Formula, Symmetry, Functional, Result, measured
PdIrF6, R-3, DFT-HSE06, ion-clamped dielectric constant 3.33; refr. index 1.83; Δn 0.077; R (below Eg) 0.085; αel 11.0 Å³ per formula unit, -
Ag4HgGe2S7, Cc, DFT-r2SCAN, ion-clamped dielectric constant 7.19; ionic part of the relative permittivity 6.22; refr. index 2.68; Δn 0.136; R (below Eg) 0.209; αel 51.1 Å³ per formula unit, -
MoO3, "P63/m, #176", DFT-HSE06, ion-clamped dielectric constant 3.46; refr. index 1.86; Δn 0.175; R (below Eg) 0.091; αel 6.62 Å³ per formula unit, "MoO3 (Pnma): electronic permittivity = 5.7, refractive index = 2.3"
KCoO2, "I-42d, #122", DFT-HSE06, ion-clamped dielectric constant 4.41; refr. index 2.10; Δn 0.070; R (below Eg) 0.126; αel 7.51 Å³ per formula unit, -
Ag3Mg2F7, I4/mmm, DFT-r2SCAN, ion-clamped dielectric constant 2.72; ionic part of the relative permittivity 13.5; refr. index 1.65; Δn 0.016; R (below Eg) 0.060; αel 13.2 Å³ per formula unit, -
Zr11VO24, "Pmm2, #25", DFT-HSE06, ion-clamped dielectric constant 4.85; refr. index 2.20; Δn 0.115; R (below Eg) 0.141; αel 54.1 Å³ per formula unit, -